Calculated properties

1. Li3La3W2O12 (space group P1): DD-r2SCANH with spin-orbit coupling E_g^dir − E_g (DD-r2SCANH) 0.02 eV
2. beta-TeO₃: DD-r2SCANH with spin-orbit coupling E_g^dir − E_g (DD-r2SCANH) 0.02 eV
3. ArCaCl₂ (space group R3̄m, #166): DD-r2SCANH E_g^dir − E_g (DD-r2SCANH) 0.05 eV
4. AlOF (space group Pmmn): DD-r2SCANH E_g^dir − E_g (DD-r2SCANH) 0.00 eV
5. B1 SrS: DD-r2SCANH with spin-orbit coupling E_g^dir − E_g (DD-r2SCANH) 0.53 eV
6. RhVO4 (space group I41md): DD-r2SCANH with spin-orbit coupling E_g^dir − E_g (DD-r2SCANH) 0.03 eV
7. behierite (TaBO₄): DD-r2SCANH with spin-orbit coupling E_g^dir − E_g (DD-r2SCANH) 0.04 eV
8. double perovskite Ba2CdWO6 (space group Fm-3m): DD-r2SCANH with spin-orbit coupling E_g^dir − E_g (DD-r2SCANH) 0.22 eV
9. CaLu₂H₄O₂ (space group Imm2, #44): DD-r2SCANH with spin-orbit coupling E_g^dir − E_g (DD-r2SCANH) 0.00 eV
10. PdGa2Se4 (space group I4/m): DD-r2SCANH with spin-orbit coupling E_g^dir − E_g (DD-r2SCANH) 0.21 eV
11. Li₃AuO₂ (space group Ibam, #72): DD-r2SCANH with spin-orbit coupling E_g^dir − E_g (DD-r2SCANH) 0.23 eV
12. Th(SO₄)₂ (space group I4̄m2, #119): DD-r2SCANH with spin-orbit coupling E_g^dir − E_g (DD-r2SCANH) 0.25 eV
13. KSrRhH6 (space group F-43m): DD-r2SCANH with spin-orbit coupling E_g^dir − E_g (DD-r2SCANH) 0.14 eV
14. NaBrF4 (space group I4/mcm): DD-r2SCANH with spin-orbit coupling E_g^dir − E_g (DD-r2SCANH) 0.00 eV
15. Cs₃Nb(O₂)₄ (space group I4̄2m, #121): DD-r2SCANH with spin-orbit coupling E_g^dir − E_g (DD-r2SCANH) 0.13 eV
16. LaAs2 (space group Cc): DD-r2SCANH with spin-orbit coupling E_g^dir − E_g (DD-r2SCANH) 0.21 eV
17. AlAsO₄ (space group P3₁21, #152): DD-r2SCANH with spin-orbit coupling E_g^dir − E_g (DD-r2SCANH) 0.08 eV
18. ordered InSe₀.₅S₀.₅ (space group C2/c, #15): DD-r2SCANH with spin-orbit coupling E_g^dir − E_g (DD-r2SCANH) 0.96 eV
19. BaB2P4 (space group C2): DD-r2SCANH with spin-orbit coupling E_g^dir − E_g (DD-r2SCANH) 0.43 eV
20. CaSiO₃ (space group I4/mcm, #140): DD-r2SCANH E_g^dir − E_g (DD-r2SCANH) 0.00 eV
21. GaSeBr (space group Pnma): DD-r2SCANH with spin-orbit coupling E_g^dir − E_g (DD-r2SCANH) 0.00 eV
22. TlPb2Br5 (space group I4/mcm): DD-r2SCANH with spin-orbit coupling E_g^dir − E_g (DD-r2SCANH) 0.14 eV
23. SrMg2N2 (space group P63/mmc): DD-r2SCANH with spin-orbit coupling E_g^dir − E_g (DD-r2SCANH) 0.00 eV
24. Tl₄Ba₃O₅ (space group R3m, #160): DD-r2SCANH with spin-orbit coupling E_g^dir − E_g (DD-r2SCANH) 0.03 eV